First-principles data

| Compound | Space group | Theory | Remark | Net moment per formula unit [μB] |
|---|---|---|---|---|
| NaBaP | P-62m, no. 189 | DFT (PBE) | - | 0.00 |
| CuRhTe | P4/nmm, no. 129 | r2SCAN+rVV10 | - | 0.00 |
| NaYHg2O4 | R-3m, no. 166 | DFT (r2SCAN) | - | 0.00 |
| Li5Fe4O8 | P1, no. 1 | DFT (r2SCAN) | - | 0.00 |
| CoPd2Pt5 | I4/mmm, no. 139 | DFT (r2SCAN) | - | 0.00 |
| Cs2GaBTe5 | P-1, no. 2 | r2SCAN+rVV10 | - | 0.00 |
| Fe5Pb | P-3m1, no. 164 | hybrid DFT (HSE06) | another spin order may be lower | 14.37 |
| Co3Cu2Ni | C2/m, no. 12 | DFT (PBEsol) | another spin order may be lower | 5.36 |